Simulation summary

Co2MnSe4 (space group C2/m), at 300 K by r²SCAN (remark: metallic, and in good metals electrons carry most of the heat; the lattice part leaves out scattering by electrons, so may be too high) => lattice heat conductivity 4.1 W/m-K, κ_lat without phonon-isotope scattering 4.2 W/m-K, polycrystalline lattice thermal conductivity (100 nm grain size) 3.2 W/m-K, lattice thermal diffusivity 1.9 mm²/s, CV 2.15 MJ/(m³ K), heat-capacity-weighted anharmonic linewidth-to-frequency ratio in percent 1.4
LaPS (space group Pnma) by r2SCAN+SOC (remark: The undoped crystal's own electrons and holes change the coefficient by 10 μV/K or more up to 10¹⁹ per cm³ at 600 K and up to 10²⁰ at 900 K, and the second set's often at heavier doping and lower temperature too. Those values, of which some even have their sign reversed, hang on the gap, and on giving electrons and holes the same relaxation time. r2SCAN usually makes a gap too narrow. HSE06 gives these bands a gap of 0.73 eV) => intrinsic Seebeck coefficient along the a axis at 300 K -413 μV K⁻¹, intrinsic Seebeck coefficient along the a axis at 600 K -229 μV K⁻¹, intrinsic Seebeck coefficient along the a axis at 900 K -197 μV K⁻¹, Sb (undoped, 300 K) -673 μV K⁻¹, Sb (undoped, 600 K) -351 μV K⁻¹, Sb (undoped, 900 K) -250 μV K⁻¹
TiNi₅ (space group Cmmm), -3% uniaxial deformation along [001] by SOGGA => volume per atom 10.8 Å^3/atom
zhangpeishanite (BaFCl), (100)-oriented surface, 6.5-Å-thick slab by SevenNet-l3i5 (machine-learned potential) => surface energy per unit area 0.39 J m-2
Ni₂GaO₂(BO₃) (space group Pbam) by r2SCAN+U and HSE06 => maximum polar LO phonon wavenumber 1373 cm⁻¹
CdZn2O3 (space group P31m) by r²SCAN (remark: without LO-TO splitting) => highest Γ-point phonon frequency 560 cm⁻¹
Zr₃SSe₅ (space group P3m1), under biaxial strain of +2% in the (0001) plane by rVV10 => frequency of the lowest Γ-point optical mode (negative values denote imaginary frequencies) 21.01 cm⁻¹
SrLaCuSbO6 (space group Pc) by r²SCAN => C11 239 GPa, C12 104 GPa, C13 96.1 GPa, C22 234 GPa, C23 83.6 GPa, C33 130 GPa
AgInTeS (space group I2₁2₁2₁) by r2SCAN+rVV10 => electric field gradient Vzz at Te -24.8 ×10²¹ V/m², quadrupole asymmetry parameter for tellurium 0.86, electric field gradient Vzz at S -8.40 ×10²¹ V/m², quadrupole asymmetry parameter for sulfur 0.45, abs(CQ) for S 14.1 MHz, highest pure quadrupole resonance frequency of sulfur 7.29 MHz
Hf₀.₈Ti₀.₂O₁.₂₂N₀.₅₂ on top of 4H-SiC by r²SCAN (remark: a learned potential made the glass) => insulator density 8.510 g/cc, optical permittivity of the dielectric 5.384
delafossite copper aluminum oxide (space group R3̄m), +2% uniaxial deformation along [0001] by HSE06+BSE (remark: doubtful: the reference from which the result counts may be unsound) => EB of the lowest-lying direct exciton 0.728 eV
ScMn₆Sn₂Ge₄ (space group P6/mmm) by r²SCAN (remark: metallic, and in good metals electrons carry most of the heat) => B/G 1.38, compressional wave velocity 5.29 km s⁻¹, speed of sound (transverse waves) 3.21 km s⁻¹, Debye velocity 3.55 km s⁻¹, Debye temp. 425 K, κ_min 1.1 W/m-K
Sr2RhIr3Sb4 (space group P-4m2) by r²SCAN => avg. Bader charge (Sr) 1.42 e, avg. Bader charge (Rh) -0.55 e, avg. Bader charge (Ir) -1.17 e, avg. Bader charge (Sb) 0.30 e
R-3m RbYS2(10-14) on R-3m RbHoSe2(10-14) by r2SCAN+rVV10 => separation work 0.977 J m-2, minimum atom–atom distance between film and substrate 2.75 Å, interface dipole Δ -0.302 eV
Cu₃Au₆Zn₂ (space group P1̄) by r²SCAN => maximum ρλ over the transport axes 10.6 ×10⁻¹⁶ Ω m²
SrMg₂Bi₂ (space group P3̄m1), Sr-site vacancy (VSr), at the allowed chemical potentials that minimize its formation energy by r2SCAN+rVV10 with HSE06 band edges => defect formation enthalpy with the Fermi energy at midgap 0.65 eV